Simulation summary

At the r2SCAN+rVV10 with HSE06 band edges level, phosphorus-site sulfur (S_P) in monoclinic BaP3 [No. 12] (8j, frac. coords. 0.08 0.27 0.71) (remark: further charges may be stable) shows a PL FWHM (300 K, hole capture, initial charge -1) of 0.29 eV.
According to HSE06+SOC, electrons in the conduction band of orthorhombic BaSr3Si2 [No. 26] has a peak thermoelectric power factor per relaxation time at 300 K for a thermopower magnitude of 100 μV/K or more of 2.5 ×10¹⁰ W/(m K² s), a peak thermoelectric power factor per relaxation time at 600 K for a thermopower magnitude of 100 μV/K or more of 6.8 ×10¹⁰ W/(m K² s) and a peak thermoelectric power factor per relaxation time at 900 K for a thermopower magnitude of 100 μV/K or more of 19 ×10¹⁰ W/(m K² s).
According to r2SCAN with HSE06 band edges, a lithium interstitial defect (Li_i) in pyrite-type SnO2 (in the growth environment that most promotes this defect) has an E_form at the VBM (q = +1) of -0.67 eV and an E_form at the VBM (q = 0) of 1.90 eV.
According to r2SCAN+rVV10, rhombohedral TlErSe2 [No. 166] (at T = 600 K) has a median mean free path Λ of thermal energy carriers of 4.0 nm, a median phonon group velocity (heat-carrying modes) of 1.6 km s⁻¹ and a median τ of heat-carrying phonons of 2.8 ps.
At the r2SCAN level, tetragonal Mn3CoPt12 [No. 123] shows a NN Co–Pt separation of 2.74 angstrom, a smallest platinum–platinum separation d_min of 2.74 angstrom and a NN Mn–Pt separation of 2.75 angstrom.
According to r2SCAN+rVV10, triclinic C22H46N6S2 [No. 2] has a me* of 10.00 mₑ.
According to HSE06+SOC, holes in orthorhombic InTaO4 [No. 65] has a thermopower S with 1e+18 carriers/cm³ at 600 K of 694 uV/K, a thermopower S with 1e+19 carriers/cm³ at 600 K of 496 uV/K, a thermopower S with 1e+20 carriers/cm³ at 600 K of 304 uV/K and a thermopower S with 1e+21 carriers/cm³ at 600 K of 162 uV/K.
At the LAK level, rock-salt RaSe shows a formation energy per atom of -2.18 eV atom⁻¹.
According to r2SCAN, orthorhombic TlGaO2 [No. 46] has an energy spacing of the two uppermost valence bands of 0.56 eV.
At the r2SCAN level, Ni54Pt28Al18 amorphous alloy (remark: a learned potential made the glass; some cells are partly ordered) shows a harmonic lattice specific heat CV at 100 K of 0.161 J/(g K), a harmonic lattice specific heat CV at 150 K of 0.208 J/(g K), a harmonic lattice specific heat CV at 200 K of 0.232 J/(g K), a harmonic lattice specific heat CV at 250 K of 0.245 J/(g K), a harmonic lattice specific heat CV at 300 K of 0.253 J/(g K) and a harmonic lattice specific heat CV at 400 K of 0.262 J/(g K).
According to PBEsol, SrLiP [P63/mmc] (on the lattice of SrLiAs) has a G_Hill of 32.20 GPa, an E_VRH of 74.07 GPa, a C11 of 84.51 GPa, a C12 of 15.12 GPa and a C13 of 15.34 GPa.
At the HSE06 level, the germanium-nitrogen pair (Ge_Al–N_O) in α-Al2O3 [No. 167] (remark: Ge_Al–N_O(+4) may not be converged) shows a metastable (4+/3+) transition level above the valence band of 0.53 eV and a metastable (4+/3+) transition level below the conduction band of 7.57 eV.